DFT results

* HfGeTe [P4/nmm]: DFT-r2SCAN unit cell volume 142.5 Å³, number of atoms in the cell 6
* Fr4SnTe4 [I-42m]: r2SCAN+rVV10 unit cell volume 935.1 Å³, number of formula units Z 2
* Rb2MnSnS4 [I-42m]: DFT-r2SCAN unit cell volume (Z = 2) 432.3 Å³
* Rh2P [Fm-3m]: DFT-r2SCAN unit cell volume 167.6 Å³, number of atoms in the cell 12
* Hg₂SbBr [R3m, rhombohedral]: DFT (LDA) unit cell volume (hexagonal axes) 403.9 Å³, number of atoms in the cell 12
* Tl₂CsScF₆ [I4/m, tetragonal]: DFT-r2SCAN unit cell volume 403.2 Å³, number of formula units Z 2, volume per atom 20.16 Å³
* tetragonal TlInTe2 [I4/mcm]: DFT-PBEsol unit cell volume (16 atoms) 503.9 Å³, volume per atom 31.49 Å³
* Cs₂PaSe₃ [C2/m, monoclinic]: r2SCAN+rVV10 unit cell volume (Z = 4) 878.6 Å³, volume per atom 36.61 Å³
* Zr₆IrCu₅ [Cmmm, orthorhombic]: DFT-r2SCAN unit cell volume (Z = 2) 416.8 Å³
* AlSbO₄ [P2₁2₁2, orthorhombic]: r2SCAN+rVV10 unit cell volume (12 atoms) 120.0 Å³
* MoRh₆Ga [P4/mmm, tetragonal]: DFT-r2SCAN unit cell volume (8 atoms) 111.1 Å³
* TaNi2P2 [P-3m1]: SevenNet-l3i5 (machine-learned potential) unit cell volume (5 atoms) 68.47 Å³, volume per atom 13.69 Å³
* CoSi₂ [I4/mcm, tetragonal]: SevenNet-0 (machine-learned potential) unit cell volume (Z = 4) 147.5 Å³
* LaSn [P21/m]: DFT-r2SCAN unit cell volume 129.1 Å³, number of atoms in the cell 4
* ordered Mg₃As₁.₅P₀.₅ [R3̄m, rhombohedral]: PW91 unit cell volume (hexagonal axes) 701.1 Å³, number of atoms in the cell 30
* Y₂TiSiO₇ [P2₁, monoclinic]: DFT-r2SCAN unit cell volume 302.3 Å³, number of formula units Z 2